We ran r²SCAN+rVV10 on monoclinic LiPuBr5 [C2/c] and found that its net magnetic moment is 0.57 μB per atom.

We ran r²SCAN+U+rVV10 on K3Ag2NiCl9 [P-3m1] and found that its net magnetic moment is 0.00 μB per atom.

When HfTiIr2Co2Ga2 [P-4m2] is calculated with DFT-LDA (remark: doubtful: it relaxed to a cell whose proportions differ from the given one's by over 8%), the net magnetic moment is 0.00 μB per atom.

When rhombohedral AgSmS2 [R-3m] is calculated with PBEsol+SOC, the net magnetic moment is 1.24 μB per atom.

When cubic ordered MnRu2Sb0.25As0.75 [Pm-3m] (-1.5% uniaxial strain parallel to [001]) is calculated with GGA-PBEsol, the net magnetic moment is 0.99 μB per atom.

When triclinic C12H16Br2CuN4O2 [P-1] is calculated with r²SCAN+rVV10, the net magnetic moment is 0.00 μB per atom.

We ran GGA-PBEsol on FePdMg2N [P4/mmm] and found that its net magnetic moment is 0.03 μB per atom.

When monoclinic Nb7Se12 [C2/m] is calculated with r²SCAN+rVV10, the net magnetic moment is 0.00 μB per atom.

When rhombohedral K4NaF6 [R-3c] is calculated with r²SCAN, the net magnetic moment is 0.09 μB per atom.

When Nb4FeSi3 [I4/mcm] is calculated with r²SCAN, the net magnetic moment is 0.31 μB per atom.

We ran r²SCAN on monoclinic Pa2ClF8 [C2/m] and found that its net magnetic moment is 0.09 μB per atom.

We ran r²SCAN on TaMo7PdAu3 [C2/m] and found that its net magnetic moment is 0.00 μB per atom.

We ran r²SCAN on cubic NiRhPdAl [F-43m] and found that its net magnetic moment is 0.00 μB per atom.

When KBa3VSb4 [P-43n] is calculated with r²SCAN, the net magnetic moment is 0.00 μB per atom.

We ran DFT-LDA on ScCoSi [Pnma] and found that its net magnetic moment is 0.00 μB per atom.

When tetragonal ScTi4Al15 [I4/m] is calculated with r²SCAN, the net magnetic moment is 0.00 μB per atom.

We ran r²SCAN+rVV10 on triclinic VRhMn2Se8 [P-1] and found that its net magnetic moment is 0.53 μB per atom.

We ran r²SCAN+rVV10 on trigonal Sc2Ge3Br12 [P-31m] and found that its net magnetic moment is 0.00 μB per atom.

When hexagonal MgHf [P-6m2] is calculated with r²SCAN+rVV10, the net magnetic moment is 0.00 μB per atom.

When BeCr2O4 [Pnma] is calculated with r²SCAN+U, the net magnetic moment is 0.00 μB per atom.

We ran WC on orthorhombic Ti3Zn2In [Cmmm] and found that its net magnetic moment is 0.03 μB per atom.

When rhombohedral ScBO [R-3m] is calculated with r²SCAN, the net magnetic moment is 0.00 μB per atom.

When SrYSi4N7 [P63mc] is calculated with HSE, the net magnetic moment is 0.00 μB per atom.

When hexagonal Ta2Fe3Ge [P63/mmc] is calculated with r²SCAN, the net magnetic moment is 0.00 μB per atom.